Within DFT (r2SCAN), Pd7CaTe2 (space group I4/mmm) is found to have a permittivity at 633 nm (ε1) of 0.10 and a permittivity at 633 nm (ε2) of 17.